First-principles data

When GdPtSn in P-62m is calculated with DFT (r2SCAN), the energy above hull is 0.0 meV/atom, the cohesive energy is 5.46 eV/atom, the states at Fermi level is 0.29 per eV per atom, the unenhanced Sommerfeld coefficient is 2.01 mJ/(mol K²), the density is 11.84 g/cm³ and the formation energy with spin-orbit coupling is -1.122 eV/atom.
When tetragonal Sc3AuO in I4/mcm, no. 140 is calculated with DFT (r2SCAN), the energy above hull is 0.0 meV/atom, the cohesive energy is 5.46 eV/atom, the states at Fermi level is 0.25 per eV per atom, the unenhanced Sommerfeld coefficient is 2.90 mJ/(mol K²), the density is 6.97 g/cm³ and the formation energy with spin-orbit coupling is -1.810 eV/atom.
When orthorhombic Sc5TaRh6 in Cmmm, no. 65 is calculated with DFT (r2SCAN), the energy above hull is 35 meV/atom, the cohesive energy is 6.01 eV/atom, the states at Fermi level is 0.71 per eV per atom, the unenhanced Sommerfeld coefficient is 19.9 mJ/(mol K²), the density is 8.57 g/cm³ and the formation energy with spin-orbit coupling is -0.947 eV/atom.
When La5Si2As in I4/mcm is calculated with DFT (r2SCAN), the energy above hull is 43 meV/atom, the cohesive energy is 4.85 eV/atom, the states at Fermi level is 0.67 per eV per atom, the unenhanced Sommerfeld coefficient is 12.72 mJ/(mol K²) and the density is 6.06 g/cm³.
When orthorhombic Nb12In3Sb in Pmmm, no. 47 is calculated with DFT (r2SCAN), the energy above hull is 31 meV/atom, the cohesive energy is 5.56 eV/atom, the states at Fermi level is 1.45 per eV per atom, the unenhanced Sommerfeld coefficient is 54.6 mJ/(mol K²), the density is 8.80 g/cm³ and the formation energy with spin-orbit coupling is -0.126 eV/atom.
When orthorhombic MnNiRh3 in Pnma, no. 62 is calculated with DFT (r2SCAN), the energy above hull is 43 meV/atom, the cohesive energy is 4.98 eV/atom, the states at Fermi level is 1.07 per eV per atom, the unenhanced Sommerfeld coefficient is 12.65 mJ/(mol K²) and the density is 10.7 g/cm³.
We ran DFT (r2SCAN) on monoclinic Zr2Fe2Ge2C in C2/m, no. 12 and found that its energy above hull is 47 meV/atom, its cohesive energy is 5.68 eV/atom, its states at Fermi level is 0.27 per eV per atom, its unenhanced Sommerfeld coefficient is 4.41 mJ/(mol K²) and its density is 7.27 g/cm³.
We ran DFT (r2SCAN) on GaAl14Ge in Amm2 and found that its energy above hull is 65 meV/atom, its cohesive energy is 3.50 eV/atom, its states at Fermi level is 0.37 per eV per atom, its unenhanced Sommerfeld coefficient is 14.1 mJ/(mol K²) and its density is 3.34 g/cm³.
When rhombohedral CaPd2Zn in R-3m, no. 166 is calculated with DFT (r2SCAN), the energy above hull is 80 meV/atom, the cohesive energy is 3.56 eV/atom, the states at Fermi level is 0.35 per eV per atom, the unenhanced Sommerfeld coefficient is 3.28 mJ/(mol K²) and the density is 6.75 g/cm³.
When monoclinic Zr3Ni4As4 in Pm, no. 6 is calculated with DFT (r2SCAN), the energy above hull is 40 meV/atom, the cohesive energy is 5.14 eV/atom, the states at Fermi level is 0.20 per eV per atom, the unenhanced Sommerfeld coefficient is 5.2 mJ/(mol K²) and the density is 7.56 g/cm³.
When La8IrZn2 in C2/m is calculated with DFT (r2SCAN), the energy above hull is 40 meV/atom, the cohesive energy is 4.06 eV/atom, the states at Fermi level is 0.84 per eV per atom, the unenhanced Sommerfeld coefficient is 21.9 mJ/(mol K²), the density is 7.09 g/cm³ and the formation energy with spin-orbit coupling is -0.282 eV/atom.
We ran DFT (r2SCAN) on hexagonal Mg6HgPb2 in P-62m, no. 189 and found that its energy above hull is 31 meV/atom, its cohesive energy is 1.98 eV/atom, its states at Fermi level is 0.20 per eV per atom, its unenhanced Sommerfeld coefficient is 4.23 mJ/(mol K²), its density is 6.02 g/cm³ and its formation energy with spin-orbit coupling is -0.190 eV/atom.
We ran DFT (r2SCAN) on Mg2Rh5B2Sb in P4/mbm and found that its energy above hull is 0.0 meV/atom, its cohesive energy is 5.15 eV/atom, its states at Fermi level is 0.36 per eV per atom, its unenhanced Sommerfeld coefficient is 8.6 mJ/(mol K²), its density is 8.69 g/cm³ and its formation energy with spin-orbit coupling is -0.590 eV/atom.
We ran DFT (r2SCAN) on cubic Ag2TiIn in Fm-3m, no. 225 and found that its energy above hull is 109 meV/atom, its cohesive energy is 3.23 eV/atom, its states at Fermi level is 0.39 per eV per atom, its unenhanced Sommerfeld coefficient is 3.68 mJ/(mol K²) and its density is 8.68 g/cm³.
As measured, FeCo (phase not stated) has a density of 8.3 g/cm³ (Permendur, nominal 50% Co). We ran DFT (r2SCAN) on orthorhombic FeCo in Imma, no. 74 and found that its energy above hull is 54 meV/atom, its cohesive energy is 4.86 eV/atom, its states at Fermi level is 0.46 per eV per atom, its unenhanced Sommerfeld coefficient is 2.16 mJ/(mol K²) and its density is 8.37 g/cm³.
In the lab, Th7Ru3 (P63mc) shows a formation enthalpy of -505.4 kJ/mol (hexagonal, 298 K). We ran DFT (r2SCAN) on hexagonal Th7Ru3 in P6_3mc, no. 186 and found that its energy above hull is 0.0 meV/atom, its cohesive energy is 6.47 eV/atom, its states at Fermi level is 0.92 per eV per atom, its unenhanced Sommerfeld coefficient is 21.6 mJ/(mol K²), its density is 11.82 g/cm³ and its formation energy with spin-orbit coupling is -0.432 eV/atom.
We ran DFT (r2SCAN) on hexagonal ScZrS3 in P-6c2, no. 188 and found that its energy above hull is 83 meV/atom, its cohesive energy is 5.67 eV/atom, its states at Fermi level is 0.22 per eV per atom, its unenhanced Sommerfeld coefficient is 2.60 mJ/(mol K²) and its density is 3.51 g/cm³.
We ran DFT (r2SCAN) on monoclinic Sr3In4Ga2 in C2/m, no. 12 and found that its energy above hull is 74 meV/atom, its cohesive energy is 2.84 eV/atom, its states at Fermi level is 0.33 per eV per atom, its unenhanced Sommerfeld coefficient is 7.02 mJ/(mol K²) and its density is 5.53 g/cm³.
We ran DFT (r2SCAN) on La2Zn6Si3 in P-62m and found that its energy above hull is 0.0 meV/atom, its cohesive energy is 3.27 eV/atom, its states at Fermi level is 0.10 per eV per atom, its unenhanced Sommerfeld coefficient is 2.5 mJ/(mol K²) and its density is 6.14 g/cm³.
When monoclinic Sr2PtGe2 in C2/m, no. 12 is calculated with DFT (r2SCAN), the energy above hull is 80 meV/atom, the cohesive energy is 4.21 eV/atom, the states at Fermi level is 0.45 per eV per atom, the unenhanced Sommerfeld coefficient is 5.30 mJ/(mol K²), the density is 6.82 g/cm³ and the formation energy with spin-orbit coupling is -0.799 eV/atom.
We ran DFT (r2SCAN) on tetragonal Zr2CoRu5B2 in P4/mbm, no. 127 and found that its energy above hull is 0.0 meV/atom, its cohesive energy is 6.53 eV/atom, its states at Fermi level is 0.41 per eV per atom, its unenhanced Sommerfeld coefficient is 9.6 mJ/(mol K²) and its density is 9.68 g/cm³.
When rhombohedral MnPt3Te8 in R-3m, no. 166 is calculated with r²SCAN+rVV10, the energy above hull is 42 meV/atom, the cohesive energy is 3.87 eV/atom, the states at Fermi level is 0.27 per eV per atom, the unenhanced Sommerfeld coefficient is 7.4 mJ/(mol K²), the density is 8.43 g/cm³ and the formation energy with spin-orbit coupling is -0.367 eV/atom.
We ran DFT (r2SCAN) on cubic Hf3Ga in Pm-3m, no. 221 and found that its energy above hull is 92 meV/atom, its cohesive energy is 5.74 eV/atom, its states at Fermi level is 0.73 per eV per atom, its unenhanced Sommerfeld coefficient is 6.84 mJ/(mol K²), its density is 12.71 g/cm³ and its formation energy with spin-orbit coupling is -0.253 eV/atom.
We ran DFT (r2SCAN) on triclinic Mn6Ga29 in P-1, no. 2 and found that its energy above hull is 51 meV/atom, its cohesive energy is 2.97 eV/atom, its states at Fermi level is 0.18 per eV per atom, its unenhanced Sommerfeld coefficient is 14.7 mJ/(mol K²) and its density is 6.70 g/cm³.